Calculated properties

DFT (r2SCAN) run on dithallium selenide (Tl₂Se) (#164) finished: unit-cell volume (Z = 1) = 99.63 Å³
HSEsol run on GaZnSr (#194) (remark: doubtful: it relaxed to a cell whose proportions differ from the given one's by over 8%) finished: unit-cell volume = 144.2 Å³, number of atoms in the cell = 6, volume per atom = 24.03 Å³
DFT (PBE) run on WHfN₂ (#187) finished: unit-cell volume = 44.20 Å³, number of atoms in the cell = 4
r²SCAN+rVV10 run on GaAsO4 (Pnma) finished: unit-cell volume (Z = 4) = 267.1 Å³, volume per atom = 11.13 Å³
vdW-DF3-opt2 run on Bi₂SrTe₄ (#166) finished: unit-cell volume (hexagonal axes) = 743.2 Å³, number of atoms in the cell = 21
DFT (PBEsol) run on GaIn₃Pd₁₈Ta₂ (#139) finished: unit-cell volume (48 atoms) = 728.1 Å³, volume per atom = 15.17 Å³
DFT-LDA run on Ti₂ScKO₆ (#38) finished: unit-cell volume (20 atoms) = 225.6 Å³, volume per atom = 11.28 Å³
DFT-LDA run on β-diantimony tritelluride finished: unit-cell volume (Z = 4) = 621.7 Å³